## Ni2Te3 in R-3m, rhombohedral
r2SCAN+rVV10 results
volume of the conventional unit cell (hexagonal axes): 313.8 Å³
number of formula units Z: 3
volume per atom: 20.92 Å³

## NbWC in R3m, rhombohedral
GGA-PBEsol results
unit cell volume (hexagonal axes): 117.0 Å³
number of formula units Z: 3

## Cd2Cs2O3 in C2/m, monoclinic
r2SCANh results
volume of the unit cell: 307.7 Å³
number of atoms in the cell: 14

## TlLaOSe2 in Aem2, orthorhombic
GGA-PBEsol results
volume of the conventional unit cell: 460.5 Å³
number of formula units Z: 4

## Na in Im-3m
WC results
cell volume (2 atoms): 72.87 Å³

## C6H3I2NO3 in P-1
r2SCAN+D3(BJ) results
unit cell volume (Z = 2): 432.2 Å³
volume per atom: 14.41 Å³

## Mg4S2SeTe in P-4m2, tetragonal
PET-OMAD-S (machine-learned potential) results
unit cell volume: 206.7 Å³
number of formula units Z: 1

## SrHgTe2 in R-3m
r2SCAN+rVV10 results
unit-cell volume (hexagonal axes): 392.2 Å³
number of atoms in the cell: 12

## CeRuCuP2 in P4/nmm
r2SCAN meta-GGA results
conventional cell volume (Z = 2): 167.5 Å³

## Fe2Co3Ni3 in P4mm
GGA-PBE results
unit cell volume (8 atoms): 89.12 Å³

## CoZnSr2O4 in P6_3/mmc, hexagonal
r2SCAN+U results
unit cell volume: 293.0 Å³
number of atoms in the cell: 16

## C18H42O2OsP2 in P-1, triclinic
r2SCAN+rVV10 results
volume of the unit cell (65 atoms): 522.6 Å³
volume per atom: 8.040 Å³

## SiP2O7 in P63/m
PBE+D3 results
cell volume V (20 atoms): 238.0 Å³

## WZ InAs
vdW-DF2 results
cell volume: 129.9 Å³
number of atoms in the cell: 4
volume per atom: 32.46 Å³

## HgCd2SeTe2 in P3m1, trigonal
Stillinger-Weber (force field) results
volume of the conventional unit cell: 190.6 Å³
number of atoms in the cell: 6

## Zn3SSeTe in Imm2, orthorhombic
DFT-LDA results
volume of the conventional unit cell: 268.2 Å³
number of atoms in the cell: 12

## anti-post-perovskite V3PN
r2SCAN meta-GGA results
unit cell volume (Z = 4): 219.6 Å³

## Cu5MnP in P4/mmm, tetragonal
DFT-LDA results
cell volume V: 85.51 Å³
number of atoms in the cell: 7

## Ag4Si in P-42_1c, tetragonal
GGA-PBEsol results
cell volume V (10 atoms): 167.3 Å³
volume per atom: 16.73 Å³

## Sn2Mg4CaGe in P4/mmm, tetragonal
r2SCAN meta-GGA results
unit-cell volume: 198.6 Å³
number of formula units Z: 1
volume per atom: 24.82 Å³

## Ca2AgReO6 in P21/c
r2SCAN meta-GGA results
cell volume V: 256.4 Å³
number of formula units Z: 2
volume per atom: 12.82 Å³

## ordered HfS0.75Se0.75Te0.5 in P3m1, trigonal
r2SCAN+rVV10 results
cell volume (12 atoms): 308.7 Å³
volume per atom: 25.73 Å³

## V in Pm-3n, cubic
r2SCAN+D3(BJ)-ATM results
conventional cell volume: 106.9 Å³
number of atoms in the cell: 8

## NiCuMgF6 in P-31c, trigonal
PBE+U results
volume of the conventional unit cell: 204.5 Å³
number of formula units Z: 2
volume per atom: 11.36 Å³

## Li2RbCsSe2 in P4mm, tetragonal
DFT-LDA results
conventional cell volume: 153.7 Å³
number of formula units Z: 1

## ecandrewsite (TiZnO3)
PET-OMat-S (machine-learned potential) results
unit cell volume (hexagonal axes): 321.0 Å³
number of atoms in the cell: 30
volume per atom: 10.70 Å³

## RhEuAs in I4_1md, tetragonal
r2SCAN meta-GGA results
unit cell volume: 258.4 Å³
number of formula units Z: 4

## OsP in Pnma
r2SCAN+rVV10 results
unit-cell volume: 111.5 Å³
number of atoms in the cell: 8
volume per atom: 13.94 Å³

## Ni3LiSiB in P6/mmm, hexagonal
r2SCAN meta-GGA results
unit cell volume: 136.1 Å³
number of atoms in the cell: 12

## SiSTe in P2_1/c, monoclinic
r2SCAN+D3(BJ) results
cell volume V (Z = 4): 349.1 Å³

## ZrSc16Ge15O56 in R-3m, rhombohedral
r2SCAN meta-GGA results
conventional cell volume (hexagonal axes): 2695 Å³
number of formula units Z: 3

## FeBi2O5 in P2_1, monoclinic
r2SCAN+U+rVV10 results
unit cell volume: 647.0 Å³
number of formula units Z: 6
volume per atom: 13.48 Å³